Ba$_{2}$TaN$_{3}$ (Cmcm) by r2SCAN shifted to the HSE06 gap => static refractive index n(0) 2.35, ion-clamped dielectric constant 5.52, refractive index at 589 nm 2.50, zero-frequency electronic birefringence Δn(0) 0.128, birefringence Δn at 589 nm 0.127, E$_{onset}$ (direct absorption, α = 1/μm) 2.97 eV
MnHgCl2 (C2/m), +1.6% biaxial strain in the (010) plane by PBEsol => volume per atom 26.2 Å³/atom
BaIr (P63/mmc) by r²SCAN => formation energy per atom -0.28 eV per atom
Sc$_{2}$IrAu (P4/mmm) by r²SCAN => electronic density of states N(E$_{F}$) with SO coupling 0.49 per eV per atom